DFT results

According to r2SCAN, HfTi6Sn [Amm2, orthorhombic] has a N(E_F) of 0.75 per eV per atom.